Calculated properties

HSE predicts that the (100) surface plane of TaBa2S2Se2 (I4/mmm, #139) (11.9 Å thick layer) has a DOS within ~0.2 eV of E_F of 0.291 states/eV per atom. r²SCAN gives IrRu2Hf3 (P4/mmm, #123) a shear elastic modulus of 85.9 GPa, a Young's modulus of 227 GPa, a Poisson ratio (ν) of 0.32, a mass per unit volume of 15.1 g/cm³, a bulk modulus under hydrostatic loading of 212 GPa and a universal anisotropic index of 0.12. OFR2 gives Ga3PAsSb (P3m1, #156) (remark: doubtful: it includes the strain energy of another functional's geometry) a formation energy from the elements of -0.29 eV atom⁻¹. r²SCAN gives Lu4PbBaO8 (Amm2, #38) (+3% biaxial (001) strain at constant perpendicular cell length) a strain energy E_s of 22.50 meV per atom and an average of the two in-plane principal stresses (tension taken as positive) of 7.538 GPa. r²SCAN predicts that V4FeS8 (P63/mmc, #194) has an EFG tensor eigenvalue V_zz for Fe of 11.7 ×10²¹ V/m² and a (V_xx − V_yy)/V_zz at the Fe site of 0.97. DFT-LDA gives Co5Zr (F-43m, #216) (-3.6% uniaxial deformation along [111]) a V/N of 11.5 Å³/atom. HSE predicts that ScY2Al (P4/mmm, #123) has a lowest zone-centre optic mode frequency (negative when imaginary) of 102.9 1/cm. r²SCAN+rVV10 with HSE06 band edges gives KMgF3(100) with a BiOI(001) overlayer a VBO (BiOI relative to KMgF3) of 2.24 eV and a CBO (BiOI relative to KMgF3) of -5.55 eV. GGA-PBEsol predicts that Au4Pd (Immm, #71) (remark: without LO-TO splitting) has a highest optical phonon frequency at Γ of 171 1/cm. r²SCAN predicts that perrierite-type Ti5Sr4Si4O22 (C2/m, #12) (T/K = 600) has a lattice thermal conductivity along the a axis of 2.1 W/(m K), a lattice thermal conductivity along the b axis of 3.4 W/(m K) and a κ_lat (c axis) of 2.1 W/(m K). In the lab, GaSe (R3m) shows a highest zone-centre phonon of 307.4 cm⁻¹ (γ, single crystal, 298 K, A1 mode, Raman scattering). r²SCAN+D3(BJ) gives γ-GaSe (R3m) (remark: without LO-TO splitting) a highest optical phonon frequency at Γ of 313 1/cm. r²SCAN+rVV10 with HSE06 band edges predicts that the Fe_Zn defect in ZnHg2Te3 (Cc, #9) (at the chemical potential limit most favorable to the defect) has a defect formation energy ΔH_D,q (q = +1, E_F = E_V) of 0.09 eV, a defect formation energy ΔH_D,q (q = 0, E_F = E_V) of 0.35 eV and a defect formation energy ΔH_D,q (q = -1, E_F = E_V) of 1.38 eV.